ZnSiAsP (I2<sub>1</sub>2<sub>1</sub>2<sub>1</sub>, no. 24), P-site O, growth conditions most conducive to defect formation; r2SCAN with HSE06 band edges (remark: further charges may be stable); formation energy (E<sub>F</sub> = E<sub>g</sub>/2): 2.05 eV
Ba<sub>5</sub>SnTe<sub>6</sub> (C2/m, no. 12), Sn antisite on the Ba site, 4g position, fractional coordinates 0, 0.33, 0, growth environment where the defect forms most readily; r2SCAN+rVV10 with HSE06 band edges (remark: further charges may be stable); formation energy (E<sub>F</sub> = E<sub>g</sub>/2): 0.15 eV
In<sub>2</sub>TeO<sub>6</sub> (P321, no. 150), Te-site Sb, Wyck. 1a, frac. coords. 0 0 0, most defect-favoring growth limit; r2SCAN with HSE06 band edges (remark: further charges may be stable); formation energy (E<sub>F</sub> = E<sub>g</sub>/2): 1.49 eV
ordered Hf<sub>0.5</sub>Ti<sub>0.5</sub>O<sub>2</sub> (P-1, no. 2), O-site Cl, Wyckoff 2i, x = 0.22, y = 0.08, z = 0.88, growth conditions giving the defect its lowest formation energy; r2SCAN with HSE06 band edges (remark: further charges may be stable); formation energy (E<sub>F</sub> = E<sub>g</sub>/2): 0.55 eV
C<sub>8</sub>H<sub>8</sub>Cu<sub>2</sub>N<sub>8</sub> (P2<sub>1</sub>/c, no. 14), N-site Si, 4e site (0.32, 0.04, 0.6), in equilibrium with the decomposition products of the host; r2SCAN+rVV10 with HSE06 band edges; formation energy (E<sub>F</sub> = E<sub>g</sub>/2): 4.39 eV
In<sub>3</sub>AsSe<sub>6</sub> (P-1, no. 2), As-site Ge, growth conditions most conducive to defect formation; r2SCAN+rVV10 with HSE06 band edges (remark: further charges may be stable); formation energy (E<sub>F</sub> = E<sub>g</sub>/2): 0.66 eV
sulvanite-type Cu<sub>3</sub>TaTe<sub>4</sub>, Te-site F, growth conditions most conducive to defect formation; r2SCAN+rVV10 with HSE06 band edges (remark: further charges may be stable); formation energy (E<sub>F</sub> = E<sub>g</sub>/2): 2.28 eV
Ca<sub>4</sub>SiN<sub>4</sub> (P2<sub>1</sub>/c, no. 14), native Ca interstitial, growth conditions most conducive to defect formation; r2SCAN with HSE06 band edges (remark: further charges may be stable); formation energy (E<sub>F</sub> = E<sub>g</sub>/2): 2.15 eV